First-principles data

Calculations on trigonal IrNNa2 [P3_121] with r2SCANh yield a cell volume V of 187.6 Å³ and a number of atoms in the cell of 12.
Calculations on rhombohedral BiCdSbSn [R3m] with PBE yield a cell volume V (hexagonal axes) of 449.6 Å³ and a number of formula units Z of 3.